| Compound | Symmetry | Theory | Result |
|---|---|---|---|
| zinc-blende CdS | F-43m | HSE06+D3 | magnetic moment 0.00 μB per atom |
| Cs$_3$KH$_4$ | Cmmm, no. 65 | r²SCAN+rVV10 shifted to the HSE06 gap | onset of direct absorption at 1 per μm 3.22 eV; computed onset above band gap 0.21 eV; onset of direct absorption at 10 per μm 4.03 eV; direct absorption at 589 nm 0.00 per μm; efficiency of an ideal solar cell 0.5 μm thick by direct absorption 2.9 % |
| NaMg$_2$VF$_8$ | Cmmm, no. 65 | HSE06 | sizes of the largest moments within atomic spheres (V) 1.54 μB |
| CsBaAsSe$_4$ | P2$_1$/m, no. 11 | r²SCAN+rVV10 | electrons per atom (filled shells, As 4p) 2.9; electrons per atom (filled shells, Se 4p) 4.8; band centre from the valence band top (filled shells, Se 4p) -1.66 eV |
| NH$_4$BeF$_3$ | P2$_1$/c, no. 14 | r²SCAN+rVV10 shifted to the HSE06 gap | onset of direct absorption at 1 per μm 9.40 eV; computed onset above band gap 0.22 eV; onset of direct absorption at 10 per μm 10.15 eV; direct absorption at 589 nm 0.00 per μm; efficiency of an ideal solar cell 0.5 μm thick by direct absorption 0.0 % |
| HfAu$_4$In | C2/m, no. 12 | r²SCAN | field gradient Vzz (Hf) 13.7 ×10²¹ V/m²; quadrupole coupling size (Hf) 1116 MHz; highest NQR line (Hf) 239 MHz; field gradient Vzz (In) -8.23 ×10²¹ V/m²; field gradient's asymmetry (In) 0.98 |
| LaSn | Cmcm, no. 63 | r²SCAN | resistivity rise at 300 K 0.35 % per K; resistivity at 77 K 12 μΩ cm; resistivity of 8nm wire along best of three axes at 300 K 42 μΩ cm; current weighted mean free path at 300 K 4.7 nm; Drude lifetime at 300 K 9.7 fs; electronic thermal conductivity by Wiedemann Franz at 300 K 12 W/(m K) |
| tetragonal SrWO$_4$(001) covered by cubic CaS(100) | - | r²SCAN+rVV10 | work of separation 0.88 J/m²; shortest distance across 2.38 Å; interface dipole 0.05 eV |